Within r2SCAN shifted to the HSE06 gap+SOC, PbMgSi2O6 [C2/c] is found to have a refractive index at long wavelengths of 1.86, an electronic permittivity of 3.46, a refractive index at 589 nm of 1.89, a birefringence at long wavelengths of 0.066, a birefringence at 589 nm of 0.073 and a Abbe number of 36.
Within r2SCAN+rVV10, ordered HgTe0.2Se0.8 (10-11) [P3m1] (top layer Hg, then Se, Hg, Hg and Se) is found to have a work function of 5.6 eV.